First-principles data

With DFT (LDA), we obtain for Ga₂Al₂PBi₃ (Amm2) a unit cell volume (Z = 2) of 443.2 Å³.